First-principles data

HSE06 + spin-orbit coupling run on MgCdSe2 [R3m], electrons finished: S at carrier concentration 1e+18 cm⁻³ and T = 900 K = -406 μV K⁻¹, S at carrier concentration 1e+19 cm⁻³ and T = 900 K = -216 μV K⁻¹, S at carrier concentration 1e+20 cm⁻³ and T = 900 K = -75 μV K⁻¹
HSE06 hybrid DFT run on SmCdGa [P-62m, No. 189], n-type carriers finished: S at carrier concentration 1e+18 cm⁻³ and T = 900 K = -24 μV K⁻¹, S at carrier concentration 1e+19 cm⁻³ and T = 900 K = -25 μV K⁻¹, S at carrier concentration 1e+20 cm⁻³ and T = 900 K = -27 μV K⁻¹, S at carrier concentration 1e+21 cm⁻³ and T = 900 K = -37 μV K⁻¹
r²SCAN + spin-orbit coupling run on K2PdS2 [Immm, No. 71], holes (remark: The undoped crystal's own electrons and holes change the coefficient by 10 μV/K or more up to 10¹⁸ per cm³ at 900 K, and the second set's often at heavier doping and lower temperature too. Those values hang on the gap, and on giving electrons and holes the same relaxation time. r2SCAN usually makes a gap too narrow. HSE06 gives these bands a gap of 2.24 eV) finished: S at carrier concentration 1e+18 cm⁻³ and T = 900 K = 539 μV K⁻¹, S at carrier concentration 1e+19 cm⁻³ and T = 900 K = 621 μV K⁻¹, S at carrier concentration 1e+20 cm⁻³ and T = 900 K = 426 μV K⁻¹, S at carrier concentration 1e+21 cm⁻³ and T = 900 K = 228 μV K⁻¹
HSE06 + spin-orbit coupling run on Ag2InBS4 [I-4, No. 82], holes finished: S at carrier concentration 1e+18 cm⁻³ and T = 900 K = 764 μV K⁻¹, S at carrier concentration 1e+19 cm⁻³ and T = 900 K = 566 μV K⁻¹, S at carrier concentration 1e+20 cm⁻³ and T = 900 K = 369 μV K⁻¹, S at carrier concentration 1e+21 cm⁻³ and T = 900 K = 183 μV K⁻¹
r²SCAN + spin-orbit coupling run on CaPb3 [Pm-3m, No. 221], n-type carriers (remark: The undoped crystal's own electrons and holes change the coefficient by 10 μV/K or more up to 10²⁰ per cm³ at 300 K, up to 10²¹ at 600 K and up to 10²¹ at 900 K, and the second set's often at heavier doping and lower temperature too. Those values hang on the overlap, and on giving electrons and holes the same relaxation time. r2SCAN can close a real gap. HSE06 gives these bands no gap) finished: S at carrier concentration 1e+18 cm⁻³ and T = 900 K = -23 μV K⁻¹, S at carrier concentration 1e+19 cm⁻³ and T = 900 K = -23 μV K⁻¹, S at carrier concentration 1e+20 cm⁻³ and T = 900 K = -25 μV K⁻¹, S at carrier concentration 1e+21 cm⁻³ and T = 900 K = -41 μV K⁻¹
r²SCAN + spin-orbit coupling run on CaSi2O5 [P-1], holes finished: S at carrier concentration 1e+18 cm⁻³ and T = 900 K = 774 μV K⁻¹, S at carrier concentration 1e+19 cm⁻³ and T = 900 K = 576 μV K⁻¹, S at carrier concentration 1e+20 cm⁻³ and T = 900 K = 378 μV K⁻¹, S at carrier concentration 1e+21 cm⁻³ and T = 900 K = 181 μV K⁻¹
HSE06 + spin-orbit coupling run on InOBr [Pmmn], electrons finished: S at carrier concentration 1e+18 cm⁻³ and T = 900 K = -476 μV K⁻¹, S at carrier concentration 1e+19 cm⁻³ and T = 900 K = -282 μV K⁻¹, S at carrier concentration 1e+20 cm⁻³ and T = 900 K = -114 μV K⁻¹
HSE06 + spin-orbit coupling run on YMgTl [P-62m, No. 189], holes finished: S at carrier concentration 1e+18 cm⁻³ and T = 900 K = -31 μV K⁻¹, S at carrier concentration 1e+19 cm⁻³ and T = 900 K = -30 μV K⁻¹, S at carrier concentration 1e+20 cm⁻³ and T = 900 K = -19 μV K⁻¹, S at carrier concentration 1e+21 cm⁻³ and T = 900 K = 54 μV K⁻¹
r²SCAN + spin-orbit coupling run on Y3GaC [Pm-3m], electrons (remark: The undoped crystal's own electrons and holes change the coefficient by 10 μV/K or more up to 10²⁰ per cm³ at 300 K, up to 10²⁰ at 600 K and up to 10²¹ at 900 K, and the second set's often at heavier doping and lower temperature too. Those values hang on the overlap, and on giving electrons and holes the same relaxation time. r2SCAN can close a real gap. HSE06 gives these bands no gap) finished: S at carrier concentration 1e+18 cm⁻³ and T = 900 K = -17 μV K⁻¹, S at carrier concentration 1e+19 cm⁻³ and T = 900 K = -19 μV K⁻¹, S at carrier concentration 1e+20 cm⁻³ and T = 900 K = -38 μV K⁻¹, S at carrier concentration 1e+21 cm⁻³ and T = 900 K = -93 μV K⁻¹
HSE06 + spin-orbit coupling run on Mg3HfTi2N6 [C2/m], electrons finished: S at carrier concentration 1e+18 cm⁻³ and T = 900 K = -656 μV K⁻¹, S at carrier concentration 1e+19 cm⁻³ and T = 900 K = -459 μV K⁻¹, S at carrier concentration 1e+20 cm⁻³ and T = 900 K = -265 μV K⁻¹, S at carrier concentration 1e+21 cm⁻³ and T = 900 K = -100 μV K⁻¹
r²SCAN + spin-orbit coupling run on Sb3SeS3 [P-1], electrons (remark: The undoped crystal's own electrons and holes change the coefficient by 10 μV/K or more up to 10²¹ per cm³ at 300 K, up to 10²¹ at 600 K and up to 10²¹ at 900 K, and the second set's often at heavier doping and lower temperature too. Those values, of which some even have their sign reversed, hang on the overlap, and on giving electrons and holes the same relaxation time. r2SCAN can close a real gap. HSE06 gives these bands no gap) finished: S at carrier concentration 1e+18 cm⁻³ and T = 900 K = -5 μV K⁻¹, S at carrier concentration 1e+19 cm⁻³ and T = 900 K = -5 μV K⁻¹, S at carrier concentration 1e+20 cm⁻³ and T = 900 K = -4 μV K⁻¹, S at carrier concentration 1e+21 cm⁻³ and T = 900 K = 2 μV K⁻¹
HSE06 + spin-orbit coupling run on epsilon-tantalum nitride [P-62m, No. 189], n-type carriers finished: S at carrier concentration 1e+18 cm⁻³ and T = 900 K = -2 μV K⁻¹, S at carrier concentration 1e+19 cm⁻³ and T = 900 K = -2 μV K⁻¹, S at carrier concentration 1e+20 cm⁻³ and T = 900 K = -2 μV K⁻¹, S at carrier concentration 1e+21 cm⁻³ and T = 900 K = -5 μV K⁻¹
HSE06 + spin-orbit coupling run on strontium orthovanadate [R-3m, No. 166], holes finished: S at carrier concentration 1e+18 cm⁻³ and T = 900 K = 844 μV K⁻¹, S at carrier concentration 1e+19 cm⁻³ and T = 900 K = 645 μV K⁻¹, S at carrier concentration 1e+20 cm⁻³ and T = 900 K = 447 μV K⁻¹, S at carrier concentration 1e+21 cm⁻³ and T = 900 K = 248 μV K⁻¹
HSE06 + spin-orbit coupling run on Cu2HgGeTe3S [Cm], electrons finished: S at carrier concentration 1e+18 cm⁻³ and T = 900 K = -127 μV K⁻¹, S at carrier concentration 1e+19 cm⁻³ and T = 900 K = -215 μV K⁻¹, S at carrier concentration 1e+20 cm⁻³ and T = 900 K = -119 μV K⁻¹
r²SCAN + spin-orbit coupling run on sodium yttrium borohydride [Cmcm, No. 63], holes finished: S at carrier concentration 1e+18 cm⁻³ and T = 900 K = 821 μV K⁻¹, S at carrier concentration 1e+19 cm⁻³ and T = 900 K = 622 μV K⁻¹, S at carrier concentration 1e+20 cm⁻³ and T = 900 K = 424 μV K⁻¹, S at carrier concentration 1e+21 cm⁻³ and T = 900 K = 224 μV K⁻¹
HSE06 + spin-orbit coupling run on YBr3 [R-3], holes finished: S at carrier concentration 1e+18 cm⁻³ and T = 900 K = 715 μV K⁻¹, S at carrier concentration 1e+19 cm⁻³ and T = 900 K = 517 μV K⁻¹, S at carrier concentration 1e+20 cm⁻³ and T = 900 K = 322 μV K⁻¹, S at carrier concentration 1e+21 cm⁻³ and T = 900 K = 146 μV K⁻¹